crystal	symmetry	system	theory	result
HfMnAu$_{4}$	P4/mmm, tetragonal	under 16 GPa	r2SCAN+SOC	average DOS within approximately ±0.2 eV of the Fermi level 0.330 states/eV per atom; highest spin moment of any atom 4.084 μ_B; maximum on-site orbital magnetic moment (absolute value) 0.010 μ_B
Sr2Ca2MnFe3O12	Pm	-	r2SCAN+U	mass per unit volume 5.05 g/cm^3
wurtzite boron phosphide	P6$_{3}$mc, hexagonal	-	HSE06 with spin–orbit coupling	a-axis electrical conductivity per relaxation time σ/τ of the undoped material at 900 K 0.00018 ×10¹⁸ per Ω m s; intrinsic c-axis conductivity per unit relaxation time (σ$_{c}$/τ) at T = 900 K 0.00017 ×10¹⁸ per Ω m s
SrMgZn	P4/nmm, tetragonal	-	r2SCAN	σ$_{abs}$/V for a small spherical nanoparticle in water at λ = 400–700 nm 34 μm²/μm³; σ$_{abs}$/V for a small spherical nanoparticle in water at λ = 700–1350 nm 3.9 μm²/μm³
cubic YB$_{12}$(110)/orthorhombic Cu$_{3}$Sn(100), fit 2	-	-	r2SCAN+rVV10	work of interfacial separation 2.58 J/m²; shortest distance across the interface 2.11 Å; work function difference (YB$_{12}$ minus Cu$_{3}$Sn) 0.796 eV
Sr$_{2}$MnZrO$_{6}$	Fm$\bar{3}$m, cubic	-	r2SCAN+U	convex hull distance ΔE$_{hull}$ 0.0 meV atom⁻¹; mass per unit volume 5.58 g/cm^3
Cd(NO$_{3}$)(OH)	P2$_{1}$/c, monoclinic	-	r2SCAN	electric field gradient V$_{zz}$ at Cd -12.2 ×10²¹ V/m²; Cd-site field-gradient asymmetry parameter 0.34; electric field gradient V$_{zz}$ at N -0.44 ×10²¹ V/m²; N-site field-gradient asymmetry parameter 0.26; unsigned quadrupole coupling constant (QCC) of N 0.216 MHz; position of the highest-frequency peak in the nitrogen NQR spectrum 0.176 MHz
gold(III) chloride	P2$_{1}$/c, monoclinic	-	r2SCAN+D3(BJ)	shortest Cl nearest-neighbour distance 2.258 Å; longest Cl bond length in the first coordination shell 2.356 Å
Tl$_{3}$Sc$_{2}$InTe$_{6}$	C2/m, monoclinic	-	r2SCAN+rVV10	electric field gradient V$_{zz}$ at Sc -0.10 ×10²¹ V/m²; Sc-site field-gradient asymmetry parameter 0.10; unsigned quadrupole coupling constant (QCC) of Sc 0.545 MHz; position of the highest-frequency peak in the scandium NQR spectrum 0.117 MHz; electric field gradient V$_{zz}$ at In -1.18 ×10²¹ V/m²; In-site field-gradient asymmetry parameter 0.03
La2Ni3	Cmce	-1% uniaxial strain along [001]	MACE-MPA-0 (machine-learned potential)	strain energy E$_{s}$ 0.219 meV atom⁻¹; applied uniaxial stress (σ > 0 for tension) -0.350 GPa
Rb$_{2}$Ce$_{2}$NpS$_{6}$	C2/m, monoclinic	-	r2SCAN+rVV10	m$_{h}$* along b 19 m_e; m$_{h}$* along a 19 m_e
CeScS$_{3}$	Pnma, orthorhombic	at T = 600 K	r2SCAN	median mean free path of heat-carrying phonons 8.9 nm; median speed of heat-carrying phonons 2.4 km/s; median lifetime of heat-carrying phonons 3.7 ps
Ca$_{3}$Be$_{2}$Ge$_{4}$	C2/m, monoclinic	-	Meep, on r2SCAN	193 nm extinction ratio as a wire-grid polarizer 16.6 dB; wire-grid transmission for the passed polarisation at 193 nm 28 %
BeTl$_{2}$SiTe$_{4}$	-	film, in (100) orientation,, thickness t ≈ 8 Å (ordered-cell indices), Se substitution at the outermost Te sites	HSE06	ionization potential 6.16 eV
Tl3VSe4	I-43m	-	r2SCAN	mass per unit volume 6.79 g/cm^3; energy relative to competing phases -64 meV atom⁻¹; energy of cohesion 3.29 eV/atom
SiBrCl	Cc, monoclinic	-	r2SCAN+rVV10	electric field gradient V$_{zz}$ at Cl 19.8 ×10²¹ V/m²; Cl-site field-gradient asymmetry parameter 0.04; unsigned quadrupole coupling constant (QCC) of Cl 39.2 MHz; position of the highest-frequency peak in the chlorine NQR spectrum 19.6 MHz